{"compound": "BaSn₃", "space_group": "Pm3̄m", "system": "wavelength: 532, thickness: 10", "method": "PBE, for the best-conducting or the mean polarisation", "energy of the lowest plasmon for the best-conducting or the mean polarisation [eV]": 12.01}
{"compound": "Cs4Te2Cl3", "space_group": "P4/mmm", "method": "r2SCAN+rVV10, for the best-conducting or the mean polarisation", "energy of the lowest plasmon for the best-conducting or the mean polarisation [eV]": 2.79}
{"compound": "Li2SbTe5", "space_group": "P4/mmm", "system": "wavelength: 800, thickness: 10", "method": "PBEsol, for the best-conducting or the mean polarisation", "energy of the lowest plasmon for the best-conducting or the mean polarisation [eV]": 3.55}
{"compound": "CaPtGe", "space_group": "Pnma", "system": "wavelength: 633, thickness: 10", "method": "PBEsol, for the best-conducting or the mean polarisation", "energy of the lowest plasmon for the best-conducting or the mean polarisation [eV]": 14.03}
{"compound": "Li₃TlCl₂", "space_group": "P3̄m1", "method": "r2SCAN+rVV10, for the best-conducting or the mean polarisation", "energy of the lowest plasmon for the best-conducting or the mean polarisation [eV]": 3.86}
{"compound": "Ru₂AuAl₃", "space_group": "P4/mmm", "method": "r2SCAN, for the best-conducting or the mean polarisation", "remark": "above a zero of ε1 at 1.77 eV that is too damped to count", "energy of the lowest plasmon for the best-conducting or the mean polarisation [eV]": 22.13}
{"compound": "Pd2BiSb", "space_group": "P-6m2", "method": "r2SCAN, for the best-conducting or the mean polarisation", "energy of the lowest plasmon for the best-conducting or the mean polarisation [eV]": 14.16}
{"compound": "Mg4Hg3P2", "space_group": "I4/mmm", "method": "r2SCAN, for the best-conducting or the mean polarisation", "energy of the lowest plasmon for the best-conducting or the mean polarisation [eV]": 13.70}
{"compound": "ThCoSi", "space_group": "I4₁md", "system": "wavelength: 633, thickness: 10", "method": "PBEsol, for the best-conducting or the mean polarisation", "remark": "above a zero of ε1 at 0.35 eV that is too damped to count", "energy of the lowest plasmon for the best-conducting or the mean polarisation [eV]": 14.91}
{"compound": "Li₃Pd₂ZnSi₂", "space_group": "R3m", "method": "r2SCAN, for the best-conducting or the mean polarisation", "energy of the lowest plasmon for the best-conducting or the mean polarisation [eV]": 2.41}
{"compound": "IrI₃F₂", "space_group": "C2/m", "method": "r2SCAN, for the best-conducting or the mean polarisation", "energy of the lowest plasmon for the best-conducting or the mean polarisation [eV]": 4.14}
{"compound": "K3Pd2AuH7", "space_group": "Pmmm", "system": "wavelength: 633, thickness: 10", "method": "r2SCAN+rVV10, for the best-conducting or the mean polarisation", "energy of the lowest plasmon for the best-conducting or the mean polarisation [eV]": 3.69}
{"compound": "Heusler ScPd2In", "space_group": "Fm-3m", "method": "r2SCAN, for the best-conducting or the mean polarisation", "energy of the lowest plasmon for the best-conducting or the mean polarisation [eV]": 11.81}
{"compound": "SrMgCd₃", "space_group": "I4̄m2", "method": "r2SCAN, for the best-conducting or the mean polarisation", "energy of the lowest plasmon for the best-conducting or the mean polarisation [eV]": 8.43}
{"compound": "SrMgSi3", "space_group": "I4mm", "system": "wavelength: 300, thickness: 10", "method": "PBEsol, for the best-conducting or the mean polarisation", "energy of the lowest plasmon for the best-conducting or the mean polarisation [eV]": 13.25}
{"compound": "MgPd₄PtSe", "space_group": "P4/mmm", "system": "wavelength: 633, thickness: 10", "method": "PBEsol, for the best-conducting or the mean polarisation", "remark": "above a zero of ε1 at 0.41 eV that is too damped to count", "energy of the lowest plasmon for the best-conducting or the mean polarisation [eV]": 16.97}